Simulation summary

Within r²SCAN+rVV10, scheelite strontium tungstate is found to have a ρ of 6.43 g/cm^3, a formation energy with respect to competing phases of -102 meV per atom and a cohesive energy of 6.52 eV per atom. Experiment gives it a density of 6.35 g/cm³ (scheelite, calculated from X-ray cell).

α-BBO was studied in r²SCAN, where its ρ equals 3.72 g/cm^3 and its cohesive energy equals 6.58 eV per atom. Measurements on BaB2O4 (β, R3c) find a density of 3.849 g/cm³.

Within r²SCAN, amorphous Fe67Ta20Co13 (remark: a learned potential made the glass; some cells are partly ordered) is found to have a mass density of 10.4 g/cm^3.

Bi2HfO4S (space group P21/c) was studied in r²SCAN+rVV10, where its ρ equals 9.49 g/cm^3, its formation energy with respect to competing phases equals 20 meV per atom and its cohesive energy equals 5.41 eV per atom.

rhombohedral hafnium indium carbide (Hf2InC) (space group #166) was studied in r²SCAN, where its ρ equals 11.43 g/cm^3, its mean nearest-neighbour distance equals 2.484 Å, its unit-cell parameter a equals 3.314 Å, its cell length c equals 22.18 Å and its average Hf-site bond length (3 nearest neighbors) equals 2.268 Å. In experiments on Hf2InC (P63/mmc), the density is 11.57 g/cm³ (theoretical density from lattice parameters).

Within r²SCAN, hexagonal Au1 Ga1 Zr1 (space group #186) is found to have a ρ of 10.67 g/cm^3, a mean nearest-neighbour distance of 2.676 Å, a unit-cell parameter a of 4.381 Å, a cell length c of 6.702 Å and a shortest Au–X distance (X any atom) of 2.597 Å.

ScNb2C2 (space group R-3m) was studied in PBEsol, where its ρ equals 6.41 g/cm^3, its formation energy with respect to competing phases equals 67 meV per atom and its DOS(E_F) equals 0.73 per eV per atom.

a-SiO2-TiO2-Al2O3 (molar ratio 82.3:13.5:4.2) was studied in r²SCAN+rVV10 (remark: a learned potential made the glass), where its mass density equals 2.338 g/cm^3, its E equals 65.007 GPa, its mean coordination of the cations equals 4.059, its mean bond distance equals 1.658 Å and its energy of formation equals -3.011 eV per atom.